Computed values

magnesium palladium boride (Mg$_2$Pd$_6$B) (#225), neutral magnesium vacancy, Mg-rich regime; r2SCAN; formation energy: 3.45 eV
scandium selenide (Sc$_2$Se) (#164), neutral scandium vacancy, supercell of 27 atoms, under selenium-rich conditions; PET-OMat-S (machine-learned potential); formation energy: 0.18 eV
AgZnIn (P3m1), neutral In-on-Zn antisite, 27-atom cell, from the pure elements; PBEsol (remark: doubtful); formation energy: -0.07 eV
indium aluminum arsenide (In$_4$Al$_3$As$_7$) (#44), neutral aluminum antisite on the arsenic site (next to 1 Al and 3 In), pure-element reservoirs, 28-atom supercell; r2SCAN; formation energy: 2.94 eV
hafnium zirconium molybdenum carbide (HfZr$_2$MoC$_4$) (#160), neutral hafnium vacancy, pure-element reservoirs, 32-atom supercell; r2SCAN+SOC; formation energy: 8.00 eV
Cd2HgS2Te (Imm2), neutral S-on-Te antisite, 30-atom cell, from the pure elements; HSE06 (remark: doubtful: it includes the strain energy of another functional's geometry); formation energy: -0.13 eV
Ru$_2$PtAg intermetallic (#8), neutral platinum antisite on the silver site, pure-element reservoirs, 36-atom supercell; PET-OMAD-S (machine-learned potential); formation energy: -0.27 eV
scandium tungsten silicide (Sc$_2$W$_3$Si$_4$) (#62), neutral tungsten vacancy, lattice site 8d, (x, y, z) = (0.17, 0.62, 0.33), μ_W at the W-rich limit; r2SCAN; formation energy: 1.65 eV